PBE0 predicts that a nearest-neighbor N_{O}–Lu_{Hf} pair in monoclinic hafnium oxide (P21/c) (remark: the host may rearrange around Lu_Hf–N_O(+2); the host may rearrange around N_O(+3)) has a binding energy (positive if they attract) (Lu_Hf(-1) + N_O(+3) → Lu_Hf–N_O(+2)) of 1.04 eV.